Calculated properties

[r2SCAN meta-GGA] Mg2Rh3Ge (Cmmm, No. 65): energy above hull (E_hull) = 8 meV/atom, cohesive energy of the solid = 4.59 eV/atom, density of states at the Fermi energy = 0.22 per eV per atom, bare electronic specific heat coefficient γ = 3.06 mJ/(mol K²), ρ_calc = 8.37 g/cm3
[r²SCAN+rVV10] Sn4As3Se (Cmmm, No. 65): energy above hull (E_hull) = 35 meV/atom, cohesive energy of the solid = 3.37 eV/atom, density of states at the Fermi energy = 0.36 per eV per atom, bare electronic specific heat coefficient γ = 6.80 mJ/(mol K²), ρ_calc = 6.69 g/cm3, SOC-corrected formation energy = -0.149 eV/atom
[r2SCAN meta-GGA] Ca2Pd (Pnma): energy above hull (E_hull) = 28 meV/atom, cohesive energy of the solid = 3.27 eV/atom, density of states at the Fermi energy = 0.47 per eV per atom, bare electronic specific heat coefficient γ = 3.30 mJ/(mol K²), ρ_calc = 3.81 g/cm3
[r2SCAN meta-GGA] VFe2Ni9 (P4/mmm, No. 123): energy above hull (E_hull) = 19 meV/atom, cohesive energy of the solid = 4.80 eV/atom, density of states at the Fermi energy = 0.51 per eV per atom, bare electronic specific heat coefficient γ = 14.5 mJ/(mol K²), ρ_calc = 8.80 g/cm3
[r2SCAN meta-GGA] YSc4Hf (Amm2): energy above hull (E_hull) = 64 meV/atom, cohesive energy of the solid = 4.37 eV/atom, density of states at the Fermi energy = 1.20 per eV per atom, bare electronic specific heat coefficient γ = 16.98 mJ/(mol K²), ρ_calc = 4.84 g/cm3, SOC-corrected formation energy = 0.061 eV/atom
[r2SCAN meta-GGA] YZrPd2 (Amm2, No. 38): energy above hull (E_hull) = 40 meV/atom, cohesive energy of the solid = 5.26 eV/atom, density of states at the Fermi energy = 0.65 per eV per atom, bare electronic specific heat coefficient γ = 6.16 mJ/(mol K²), ρ_calc = 7.97 g/cm3
[r²SCAN+rVV10] Ba2BiTe (Cmcm, No. 63): energy above hull (E_hull) = 89 meV/atom, cohesive energy of the solid = 3.90 eV/atom, density of states at the Fermi energy = 0.10 per eV per atom, bare electronic specific heat coefficient γ = 0.96 mJ/(mol K²), ρ_calc = 5.94 g/cm3, SOC-corrected formation energy = -1.536 eV/atom
[r2SCAN meta-GGA] Ca2Rh5ZnAs2 (P4/mbm): energy above hull (E_hull) = 71 meV/atom, cohesive energy of the solid = 4.50 eV/atom, density of states at the Fermi energy = 0.26 per eV per atom, bare electronic specific heat coefficient γ = 6.2 mJ/(mol K²), ρ_calc = 8.18 g/cm3
[r2SCAN meta-GGA] LaNiRhSi2 (I-4m2, No. 119): energy above hull (E_hull) = 66 meV/atom, cohesive energy of the solid = 5.58 eV/atom, density of states at the Fermi energy = 0.55 per eV per atom, bare electronic specific heat coefficient γ = 6.55 mJ/(mol K²), ρ_calc = 6.96 g/cm3
[r2SCAN meta-GGA] Ti2InB2 (Cmmm, No. 65): energy above hull (E_hull) = 102 meV/atom, cohesive energy of the solid = 5.53 eV/atom, density of states at the Fermi energy = 0.39 per eV per atom, bare electronic specific heat coefficient γ = 4.60 mJ/(mol K²), ρ_calc = 6.10 g/cm3
[r²SCAN+rVV10] Nb2NiSe4S2 (C2/m, No. 12): energy above hull (E_hull) = 40 meV/atom, cohesive energy of the solid = 4.77 eV/atom, density of states at the Fermi energy = 0.21 per eV per atom, bare electronic specific heat coefficient γ = 4.41 mJ/(mol K²), ρ_calc = 5.47 g/cm3
[r2SCAN meta-GGA] Y2Ti4Si3N3 (C2/c): energy above hull (E_hull) = 99 meV/atom, cohesive energy of the solid = 5.92 eV/atom, density of states at the Fermi energy = 0.45 per eV per atom, bare electronic specific heat coefficient γ = 12.8 mJ/(mol K²), ρ_calc = 4.95 g/cm3